orthorhombic Y3Zr2Zn3 (Immm) by r2SCAN -> main component V_zz of the EFG tensor at Zr 6.17 ×10²¹ V/m², Zr quadrupolar asymmetry parameter η_Q 0.84, modulus of the zirconium nuclear quadrupole coupling e²Qq/h 26.2 MHz, highest-frequency Zr NQR line 7.13 MHz
monoclinic C18H14F6N2 (P21/c) by r²SCAN+rVV10 -> main component V_zz of the EFG tensor at N -8.65 ×10²¹ V/m², N quadrupolar asymmetry parameter η_Q 0.12, modulus of the nitrogen nuclear quadrupole coupling e²Qq/h 4.28 MHz, highest-frequency N NQR line 3.34 MHz
hexagonal LaZnGe (P-6m2) by r2SCAN -> main component V_zz of the EFG tensor at La 3.71 ×10²¹ V/m², La quadrupolar asymmetry parameter η_Q 0.00, modulus of the lanthanum nuclear quadrupole coupling e²Qq/h 18.5 MHz, highest-frequency La NQR line 3.96 MHz, main component V_zz of the EFG tensor at Zn 1.93 ×10²¹ V/m², Zn quadrupolar asymmetry parameter η_Q 0.00
monoclinic C4H4ClNOS (P21/c) by r²SCAN+rVV10 -> main component V_zz of the EFG tensor at O -12.3 ×10²¹ V/m², O quadrupolar asymmetry parameter η_Q 0.68, modulus of the oxygen nuclear quadrupole coupling e²Qq/h 7.63 MHz, highest-frequency O NQR line 2.13 MHz, main component V_zz of the EFG tensor at N -9.81 ×10²¹ V/m², N quadrupolar asymmetry parameter η_Q 0.42
Lu2O2ICl (C2/m) by r²SCAN+rVV10 -> main component V_zz of the EFG tensor at I -9.43 ×10²¹ V/m², I quadrupolar asymmetry parameter η_Q 0.10, modulus of the iodine nuclear quadrupole coupling e²Qq/h 157 MHz, highest-frequency I NQR line 47.0 MHz, main component V_zz of the EFG tensor at Cl 3.31 ×10²¹ V/m², Cl quadrupolar asymmetry parameter η_Q 0.73
monoclinic Mg8Ag2In (C2/m) by r2SCAN -> main component V_zz of the EFG tensor at Ag 4.63 ×10²¹ V/m², Ag quadrupolar asymmetry parameter η_Q 0.98, main component V_zz of the EFG tensor at In 5.24 ×10²¹ V/m², In quadrupolar asymmetry parameter η_Q 0.08, modulus of the indium nuclear quadrupole coupling e²Qq/h 97.9 MHz, highest-frequency In NQR line 16.3 MHz
rhombohedral BaCu2Ag (R-3m) by r2SCAN -> main component V_zz of the EFG tensor at Ba -9.90 ×10²¹ V/m², Ba quadrupolar asymmetry parameter η_Q 0.00, modulus of the barium nuclear quadrupole coupling e²Qq/h 56.5 MHz, highest-frequency Ba NQR line 28.3 MHz, main component V_zz of the EFG tensor at Cu 6.49 ×10²¹ V/m², Cu quadrupolar asymmetry parameter η_Q 0.00
Tl3Cd2F7 (I4/mmm) by r2SCAN -> main component V_zz of the EFG tensor at Cd -0.95 ×10²¹ V/m², Cd quadrupolar asymmetry parameter η_Q 0.00
SmCuIn (P-62m) by r2SCAN -> main component V_zz of the EFG tensor at In -5.82 ×10²¹ V/m², In quadrupolar asymmetry parameter η_Q 0.64, modulus of the indium nuclear quadrupole coupling e²Qq/h 109 MHz, highest-frequency In NQR line 17.5 MHz
tetragonal ScMgZrPd (P4mm) by r2SCAN -> main component V_zz of the EFG tensor at Pd -3.00 ×10²¹ V/m², Pd quadrupolar asymmetry parameter η_Q 0.00, modulus of the palladium nuclear quadrupole coupling e²Qq/h 48.0 MHz, highest-frequency Pd NQR line 14.4 MHz
orthorhombic Ta2VRu3 (Pmma) by r2SCAN -> main component V_zz of the EFG tensor at Ta 4.56 ×10²¹ V/m², Ta quadrupolar asymmetry parameter η_Q 0.55, modulus of the tantalum nuclear quadrupole coupling e²Qq/h 350 MHz, highest-frequency Ta NQR line 72.5 MHz, main component V_zz of the EFG tensor at V 1.01 ×10²¹ V/m², V quadrupolar asymmetry parameter η_Q 0.62
hexagonal Zr4GaC2As (P-6m2) by r2SCAN -> main component V_zz of the EFG tensor at Ga -16.9 ×10²¹ V/m², Ga quadrupolar asymmetry parameter η_Q 0.00, modulus of the gallium nuclear quadrupole coupling e²Qq/h 69.8 MHz, highest-frequency Ga NQR line 34.9 MHz, main component V_zz of the EFG tensor at C 0.13 ×10²¹ V/m², C quadrupolar asymmetry parameter η_Q 0.00
orthorhombic Cu5Ge (Cmmm) by r2SCAN -> main component V_zz of the EFG tensor at Ge -1.00 ×10²¹ V/m², Ge quadrupolar asymmetry parameter η_Q 0.93, modulus of the germanium nuclear quadrupole coupling e²Qq/h 4.75 MHz, highest-frequency Ge NQR line 0.734 MHz
monoclinic Y2NiAlO6 (P21/c) by r²SCAN+U -> main component V_zz of the EFG tensor at Y -6.03 ×10²¹ V/m², Y quadrupolar asymmetry parameter η_Q 0.43, main component V_zz of the EFG tensor at Ni -6.57 ×10²¹ V/m², Ni quadrupolar asymmetry parameter η_Q 0.02, modulus of the nickel nuclear quadrupole coupling e²Qq/h 25.7 MHz, highest-frequency Ni NQR line 12.9 MHz
C6H12Li2O12S2 (P-1) by r²SCAN+rVV10 -> main component V_zz of the EFG tensor at Li -0.046 ×10²¹ V/m², Li quadrupolar asymmetry parameter η_Q 0.44, modulus of the lithium nuclear quadrupole coupling e²Qq/h 0.045 MHz, highest-frequency Li NQR line 0.023 MHz, main component V_zz of the EFG tensor at S -1.47 ×10²¹ V/m², S quadrupolar asymmetry parameter η_Q 0.31
trigonal NaBaMoF6 (P312) by r²SCAN+U -> main component V_zz of the EFG tensor at Na 0.42 ×10²¹ V/m², Na quadrupolar asymmetry parameter η_Q 0.00, modulus of the sodium nuclear quadrupole coupling e²Qq/h 1.06 MHz, highest-frequency Na NQR line 0.529 MHz, main component V_zz of the EFG tensor at Ba -4.31 ×10²¹ V/m², Ba quadrupolar asymmetry parameter η_Q 0.00